Computed values

AlB2-type B2V | LAK | unit cell volume 23.73 Å³ | number of formula units Z 1
SSe2Sn2 in Pm | r2SCAN+rVV10 | unit cell volume 250.7 Å³ | number of formula units Z 2
B2TiV in Amm2 | r2SCAN meta-GGA | unit cell volume (8 atoms) 77.84 Å³
Co2O8RaV2 in I41/acd | r2SCAN+U | unit cell volume (104 atoms) 1332 Å³ | volume per atom 12.81 Å³